Computed values

C$_{32}$H$_{30}$Si$_2$ (P$\bar{1}$) by r2SCAN+rVV10 -> shortest C–H distance 1.08 Å, distance between nearest carbon atoms 1.22 Å, shortest Si–C distance 1.83 Å